{"formula": "Ge5Se5S", "sg": "Cm", "xc": "LDA", "unit cell volume [Å³]": 479.3, "number of formula units Z": 2}
{"formula": "ScZr₅", "sg": "P6̄2m", "xc": "HSE", "unit cell volume (Z = 1) [Å³]": 141.5, "volume per atom [Å³]": 23.59}
{"formula": "BaH₂CdO₂Cl₂", "sg": "P3m1", "xc": "HSE", "unit cell volume (8 atoms) [Å³]": 145.9, "volume per atom [Å³]": 18.24}
{"formula": "ordered Cd₀.₂₅Zn₀.₇₅Te", "sg": "P3m1", "xc": "SevenNet-l3i5+D3(BJ) (machine-learned potential)", "unit cell volume (8 atoms) [Å³]": 239.2}
{"formula": "Y₂ScNi", "sg": "Pnma", "xc": "GGA-PBEsol", "unit cell volume [Å³]": 373.0, "number of atoms in the cell": 16}
{"formula": "FeTiN₂", "sg": "I4₁/amd", "xc": "r²SCAN", "unit cell volume [Å³]": 151.5, "number of atoms in the cell": 16, "volume per atom [Å³]": 9.470}
{"formula": "AgNaO", "sg": "P4/mmm", "xc": "SevenNet-0 (machine-learned potential)", "unit cell volume [Å³]": 48.78, "number of atoms in the cell": 3, "volume per atom [Å³]": 16.26}
{"formula": "anatase (titania)", "xc": "vdW-DF-cx", "unit cell volume (12 atoms) [Å³]": 137.1, "volume per atom [Å³]": 11.42}
{"formula": "K2ThH6", "sg": "P-62m", "xc": "r²SCAN", "unit cell volume [Å³]": 141.6, "number of formula units Z": 1}
{"formula": "PbGeO₂", "sg": "P4/nmm", "xc": "rev-vdW-DF2", "unit cell volume [Å³]": 138.6, "number of formula units Z": 2}
{"formula": "Mg₃Pd₄Ga₂", "sg": "P3̄m1", "xc": "r2SCAN-L", "unit cell volume (Z = 1) [Å³]": 140.1}
{"formula": "Au₇Cd₂Ag", "sg": "Cm", "xc": "N12", "unit cell volume (20 atoms) [Å³]": 355.0, "volume per atom [Å³]": 17.75}